Computed values

amorphous Ca32Nb27Ti21Au20 / r2SCAN (remark: a learned potential made the glass) / density 6.020 g/cc / formation energy per atom -0.089 eV atom⁻¹
orthorhombic H2SeO4 (space group No. 19) / r²SCAN+rVV10 (remark: without LO-TO splitting) / highest-frequency Γ mode without LO–TO splitting 3073 cm^-1
hexagonal Na3As (space group No. 194) / r²SCAN with HSE06 band edges / n-type doping limit below the CBM -0.93 eV
monoclinic Pd2Co8Ni (space group No. 12) / PBEsol+DMFT / largest local d moment surviving at long times in the paramagnet 1.270 μ_B / largest instantaneous d-shell moment m_inst 1.770 μ_B / ratio of the quasiparticle effective mass to the band mass 3.282
hexagonal Zn2Cr3O8 (space group No. 186), T = 600 K / r²SCAN+U / median MFP of heat-carrying phonons 19 nm / median vg (heat carriers) 3.7 km s⁻¹ / median relaxation time τ of the heat carriers 4.3 ps
tetragonal Sr2Pt3GaGe4 (space group No. 115) / r2SCAN / C_abs/V of a small sphere in water (400–700 nm) 25 μm²/μm³ / C_abs/V of a small sphere in water (700–1350 nm) 5.9 μm²/μm³
tetragonal Y2SiGeO7 (space group No. 78) / LAK (remark: doubtful: it includes the strain energy of another functional's geometry) / ΔHf -3.23 eV atom⁻¹
monoclinic Sr2ZnGe2 (space group No. 12) / r2SCAN / distance between the nearest zinc and germanium atoms 2.62 angstrom / nearest-neighbour Ge–Ge distance 2.68 angstrom / distance between the nearest strontium and germanium atoms 3.19 angstrom